Simulation summary

Crystal & Symmetry & Theory & Result \\
\hline
C18H24CdN10O6 & #2 & r2SCAN+rVV10 & 11 component of the elastic stiffness tensor in Voigt notation 21.3 GPa; 12 component of the elastic stiffness tensor in Voigt notation 11.5 GPa; 13 component of the elastic stiffness tensor in Voigt notation 13.2 GPa; 22 component of the elastic stiffness tensor in Voigt notation 26.3 GPa; 23 component of the elastic stiffness tensor in Voigt notation 18.7 GPa; 33 component of the elastic stiffness tensor in Voigt notation 56.9 GPa \\
hafnium titanium selenide (Hf2TiSe6) & #12 & r2SCAN+rVV10 & 46 component of the elastic stiffness tensor in Voigt notation 21.3 GPa \\
lanthanum cobalt silicide (La2Co3Si5) & #72 & r2SCAN & 44 component of the elastic stiffness tensor in Voigt notation 89.4 GPa; 55 component of the elastic stiffness tensor in Voigt notation 78.2 GPa; 66 component of the elastic stiffness tensor in Voigt notation 98.9 GPa \\
lanthanum scandium sulfide (LaSc3S6) & #11 & r2SCAN & 44 component of the elastic stiffness tensor in Voigt notation 47.5 GPa; 55 component of the elastic stiffness tensor in Voigt notation 40.3 GPa; 66 component of the elastic stiffness tensor in Voigt notation 36.0 GPa; 15 component of the elastic stiffness tensor in Voigt notation 6.8 GPa; 25 component of the elastic stiffness tensor in Voigt notation -0.2 GPa; 35 component of the elastic stiffness tensor in Voigt notation -10.7 GPa \\
La2MgIr2 intermetallic & #15 & r2SCAN & 44 component of the elastic stiffness tensor in Voigt notation 28.6 GPa; 55 component of the elastic stiffness tensor in Voigt notation 34.6 GPa; 66 component of the elastic stiffness tensor in Voigt notation 33.2 GPa; 15 component of the elastic stiffness tensor in Voigt notation -10.8 GPa; 25 component of the elastic stiffness tensor in Voigt notation 13.0 GPa; 35 component of the elastic stiffness tensor in Voigt notation 5.8 GPa \\
Ni4Pd5 intermetallic & #71 & r2SCAN & 11 component of the elastic stiffness tensor in Voigt notation 277 GPa; 12 component of the elastic stiffness tensor in Voigt notation 108 GPa; 13 component of the elastic stiffness tensor in Voigt notation 151 GPa; 22 component of the elastic stiffness tensor in Voigt notation 269 GPa; 23 component of the elastic stiffness tensor in Voigt notation 162 GPa; 33 component of the elastic stiffness tensor in Voigt notation 220 GPa \\
C4H7K3O12P2 & #2 & r2SCAN+rVV10 & 45 component of the elastic stiffness tensor in Voigt notation -2.8 GPa; 46 component of the elastic stiffness tensor in Voigt notation -1.6 GPa; 56 component of the elastic stiffness tensor in Voigt notation -0.7 GPa \\
Au2TiAl intermetallic & #225 & r2SCAN & 11 component of the elastic stiffness tensor in Voigt notation 163 GPa; 12 component of the elastic stiffness tensor in Voigt notation 153 GPa; 44 component of the elastic stiffness tensor in Voigt notation 64.0 GPa \\